Simulation summary

formula & space group & method & remark & result & experiment \\
\hline
Sr$_2$PrPaBi$_4$ & P2/m & r2SCAN+rVV10 & 4f levels left out & energy above hull 12 meV/atom; density 8.04 g/cm³; formation energy with spin-orbit coupling -0.922 eV/atom & - \\
GdF3 & Pnma & r2SCAN & - & energy above hull 0.0 meV/atom; cohesive energy 6.08 eV/atom; density 7.08 g/cm³ & density 7.047 g/cm³ \\
Rb2AgBr3Cl & Amm2 & r2SCAN+rVV10 & - & energy above hull 49 meV/atom; cohesive energy 2.86 eV/atom; density 3.73 g/cm³ & - \\
CsRb2UCl6 & P21/c & r2SCAN+U & - & energy above hull 27 meV/atom; density 3.33 g/cm³ & - \\
V$_9$O$_{22}$ & P2$_1$ & r2SCAN+U & - & energy above hull 80 meV/atom; density 3.58 g/cm³ & - \\
SrAl$_2$P$_2$ & P6$_3$/mmc & r2SCAN & - & energy above hull 52 meV/atom; cohesive energy 4.01 eV/atom; density 2.96 g/cm³ & - \\
ZnInAlTe$_4$ & I$\bar{4}$ & r2SCAN+rVV10 & - & energy above hull 0.0 meV/atom; cohesive energy 3.10 eV/atom; density 5.31 g/cm³; formation energy with spin-orbit coupling -0.504 eV/atom & - \\
K$_2$ScGaBr$_6$ & R$\bar{3}$ & r2SCAN+rVV10 & - & energy above hull 65 meV/atom; cohesive energy 3.46 eV/atom; density 3.42 g/cm³ & - \\
RbMnI$_3$ & P$\bar{1}$ & r2SCAN+U+rVV10 & - & energy above hull 43 meV/atom; density 3.97 g/cm³; formation energy with spin-orbit coupling -1.139 eV/atom & - \\
CsPtS2 & Cmcm & r2SCAN+rVV10 & - & energy above hull 151 meV/atom; cohesive energy 4.02 eV/atom; density 4.57 g/cm³; formation energy with spin-orbit coupling -0.758 eV/atom & - \\
C$_{11}$H$_{10}$BrF$_3$N$_2$O$_3$S & P$\bar{1}$ & r2SCAN+rVV10 & - & energy above hull 330 meV/atom; cohesive energy 4.71 eV/atom; density 1.88 g/cm³ & - \\
Tl$_2$BeGeS$_4$ & I$\bar{4}$ & r2SCAN & - & energy above hull 72 meV/atom; cohesive energy 3.57 eV/atom; density 5.49 g/cm³; formation energy with spin-orbit coupling -0.574 eV/atom & - \\
Na$_2$Mg$_2$Fe$_2$(SO$_4$)$_3$(SeO$_4$)$_3$ & R3 & r2SCAN+U & - & energy above hull 5 meV/atom; density 3.17 g/cm³ & - \\
SrCuF$_4$ & I4/mcm & r2SCAN & - & energy above hull 0.0 meV/atom; cohesive energy 4.59 eV/atom; density 4.45 g/cm³ & - \\
TmScO$_2$Se & P2$_1$/m & r2SCAN & 4f levels left out & energy above hull 0.0 meV/atom; density 6.50 g/cm³ & - \\
Sc2S3 & P-1 & r2SCAN & - & energy above hull 12 meV/atom; cohesive energy 5.57 eV/atom; density 2.88 g/cm³ & Sc2S3 (Fddd): cohesive energy 5.71 eV per atom (heats of formation), density 2.91 g/cm³ \\
C$_{18}$H$_{18}$BNO & P$\bar{1}$ & r2SCAN+rVV10 & - & energy above hull 253 meV/atom; cohesive energy 5.04 eV/atom; density 1.35 g/cm³ & - \\
CdGa$_2$TeO$_6$ & C2/c & r2SCAN & - & energy above hull 60 meV/atom; cohesive energy 4.21 eV/atom; density 6.02 g/cm³; formation energy with spin-orbit coupling -1.596 eV/atom & - \\
Ac$_2$FeSbO$_7$ & Imma & r2SCAN+U & - & energy above hull 97 meV/atom; density 7.85 g/cm³; formation energy with spin-orbit coupling -2.663 eV/atom & - \\
CaMnSi & P4/nmm & r2SCAN & - & energy above hull 0.0 meV/atom; cohesive energy 3.85 eV/atom; density 3.29 g/cm³ & - \\
Na$_4$CaP$_2$ & R$\bar{3}$m & r2SCAN & - & energy above hull 68 meV/atom; cohesive energy 2.51 eV/atom; density 2.05 g/cm³ & - \\
TlScVCl6 & P-31c & r2SCAN+U+rVV10 & - & energy above hull 23 meV/atom; density 3.39 g/cm³; formation energy with spin-orbit coupling -1.850 eV/atom & - \\
Zn$_4$Ta$_2$O$_9$ & Pbcn & r2SCAN & - & energy above hull 34 meV/atom; cohesive energy 5.46 eV/atom; density 7.72 g/cm³; formation energy with spin-orbit coupling -2.296 eV/atom & - \\
Ba$_4$MgPu$_3$O$_{12}$ & C2/m & r2SCAN & - & energy above hull 19 meV/atom; cohesive energy 5.85 eV/atom; density 7.82 g/cm³; formation energy with spin-orbit coupling -3.215 eV/atom & - \\